{"formula": "Gd3Y13O24", "sg": "P1", "xc": "r²SCAN", "lowest optical vibration at Γ [cm⁻¹]": 104}